DFT results

Q: What does PET-OMat-S (machine-learned potential) give for Ba2Ir2CuRhB4 (space group #21)?
A: The softest optical mode frequency at q = 0 (negative if unstable) is 68.68 cm⁻¹.